Simulation summary

[r2SCAN shifted to the HSE06 gap+SOC] triclinic Bi1 Nb1 O6 Ti1 [No. 1]: threshold energy for direct absorption of 1 per micrometer = 3.77 eV, calculated absorption onset relative to the band gap = 0.28 eV, threshold energy for direct absorption of 10 per micrometer = 4.00 eV, direct absorption coefficient at 589 nm = 0.00 per μm, limiting efficiency of a 0.5-micrometre-thick solar cell based on the direct absorption spectrum = 0.4 %
[LDA] AgHg2InS4 [I-42m], +3% uniaxial strain along [001], other dimensions held: softest optical mode frequency at q = 0 (negative if unstable) = 28.38 cm-1
[PBEsol] rhombohedral C1 N1 Ti1 V1 [No. 160]: calculated bandgap = 0.00 eV
[HSE06] tetragonal In2 N4 Sn1 Zn1 [No. 121]: softest optical mode frequency at q = 0 (negative if unstable) = 135.4 cm-1
[r2SCAN+U] MgNiF5 [C2/c]: net spin moment = 0.00 μ_B/atom
[r²SCAN] Li3RuO4 [P2/c]: lattice vibrational free energy at 50 K = 70 meV atom⁻¹, lattice vibrational free energy at 100 K = 69 meV atom⁻¹, lattice vibrational free energy at 200 K = 63 meV atom⁻¹, lattice vibrational free energy at 298 K = 50 meV atom⁻¹, lattice vibrational free energy at 600 K = -26 meV atom⁻¹, lattice vibrational free energy at 1000 K = -181 meV atom⁻¹
[GW (G0W0 from r2SCAN)] monoclinic Mg3 Nb2 O8 [No. 12]: calculated bandgap = 7.02 eV
[HSE06+SOC] monoclinic Au1 Cl4 K1 [No. 14], hole carriers: S at carrier concentration 1e+18 cm⁻³ and T = 600 K = 728 μV/K, S at carrier concentration 1e+19 cm⁻³ and T = 600 K = 530 μV/K, S at carrier concentration 1e+20 cm⁻³ and T = 600 K = 332 μV/K, S at carrier concentration 1e+21 cm⁻³ and T = 600 K = 136 μV/K
[r²SCAN] orthorhombic Al1 Pd5 Sc6 [No. 65]: first-neighbor distance r(Sc–Pd) = 2.71 Å, first-neighbor distance r(Sc–Al) = 2.90 Å
[r²SCAN] Y3Pd2Ge4 [C2/m]: C44 = 46.4 GPa, C55 = 50.8 GPa, C66 = 74.4 GPa, C15 = -4.6 GPa, C25 = 2.3 GPa, C35 = -19.4 GPa
[r²SCAN] rhombohedral Co2 Fe7 Y3 [No. 166]: C11 = 182 GPa, C12 = 63.9 GPa, C13 = 74.4 GPa, C33 = 221 GPa, C44 = 61.8 GPa, C14 = 5.5 GPa
[G0W0 from r2SCAN (with r2SCAN's spin-orbit coupling added)] triclinic Hf4 Li1 O39 Sc1 Zr15 [No. 1]: calculated smallest direct gap from G0W0 with spin-orbit coupling = 2.64 eV
[HSE06] IrNiCu2 [C2/m], +1% biaxial strain in the (100) plane: calculated bandgap = 0.00 eV
[BEEF-vdW] tetragonal Ge1 O4 Ti1 [No. 82], +0.75% isotropic strain within the (001) plane: calculated direct band gap = 4.494 eV
[PBEsol] cubic Co8 N1 [No. 225]: majority-spin plasma energy = 2.1 eV, density of states at the Fermi energy in the majority spin channel = 0.23 per eV per atom, λ (majority spin) = 0.19, majority-spin transport electron-phonon coupling constant = 0.20, plasma frequency of the minority-spin carriers = 3.1 eV, Fermi-level DOS of minority-spin electrons = 0.79 per eV per atom
[r2SCAN+rVV10 shifted to the HSE06 gap] Lu(OH)2Br [Pnma]: refractive index in the long-wavelength limit = 1.91, high-frequency relative permittivity = 3.65, n at 589 nm = 1.94, optical birefringence (λ → ∞) = 0.075, birefringence at 589 nm = 0.079, ν_d = 44
[r²SCAN] monoclinic Fe1 Rh2 Se4 [No. 12]: E_form = -0.44 eV atom⁻¹
[r2SCAN+rVV10] tetragonal Bi5 La8 Zn1 [No. 82]: ρλ product along the least favorable axis = 59.6 ×10⁻¹⁶ Ω m², transport spin polarization P_t = 23 %
[r²SCAN] trigonal As4 Ca3 Cu2 Mg2 [No. 164]: m_n* parallel to the (001) plane = 0.36 mₑ, electron effective mass along c = 2.6 mₑ
[r2SCAN+rVV10] triclinic Al2 O12 Si4 [No. 2], temperature: 600 K: cutoff frequency for 50% of the phonon heat transport in 100 nm grains = 135 cm-1, cutoff frequency for 90% of the phonon heat transport in 100 nm grains = 353 cm-1
[r2SCAN+rVV10] BaMg6Bi4 [I4/mmm]: bandgap calculated with spin–orbit coupling (SOC) = 0.00 eV
[r2SCAN+SOC] HfTa2Fe3 [P4/mmm]: orbital contribution to the Hf magnetic moment with spins oriented along the c axis = -0.030 Bohr magnetons, μ_orb of Ta (spins ∥ a) = -0.003 Bohr magnetons
[r²SCAN] cubic Hf3N4 [No. 220], uniaxial strain ε = +3% along [110]: softest optical mode frequency at q = 0 (negative if unstable) = 85.33 cm-1
[r²SCAN] HfCoNiPt [Pmmm]: Co quadrupolar coupling constant C_Q (absolute value) = 34.4 MHz, position of the highest-frequency peak in the cobalt NQR spectrum = 7.17 MHz, EFG asymmetry parameter η at the Ni site = 0.75
[r²SCAN] rhombohedral S3 Ti1 V1 [No. 148]: incompressibility = 92 GPa
[r2SCAN+rVV10] a-Zr0.92La0.08Ox (remark: a learned potential made the glass): density d = 5.52 g/cc
[r²SCAN] orthorhombic F3 I1 Sn2 [No. 63]: band gap pressure coefficient = -142 meV/GPa, calculated volumetric deformation potential of the energy gap = 2.40 eV, calculated direct band gap deformation potential ∂E_g,dir/∂ln V = 2.03 eV, modulus of hydrostatic compression = 16.9 GPa
[r²SCAN] RhSi on Si(110), with segregated Pt: specific interface energy γ_i = 0.82 J/m2
[r²SCAN] Na2GeO3 [Cmc21]: Ge quadrupolar coupling constant C_Q (absolute value) = 56.7 MHz, position of the highest-frequency peak in the germanium NQR spectrum = 8.95 MHz
[HSE06+SOC] tetragonal ordered In0.5Ga0.5N [No. 122]: relaxation-time-normalized electrical conductivity of the undoped crystal at 900 K = 0.00070 ×10¹⁸ per Ω m s
[r2SCAN+rVV10] R-3 MgTiO3(01-12) on R-3m KPrO2(10-14): work of separation per unit area = 2.00 J/m2, shortest interatomic distance across the interface = 1.97 Å, interface dipole Δ = 2.50 eV
[r²SCAN] orthorhombic Ba1 Cl2 O8 [No. 70], F dopant on an O site (F(O)) (2-fold site), 1 in every 32 substituted: unit-cell parameter a = 7.313 Å, unit-cell edge length b = 11.81 Å, lattice constant c = 14.43 Å, mean distance between the dopant and the closest atom = 2.130 Å, per-atom volume change ΔV/V_0 = 1.596 %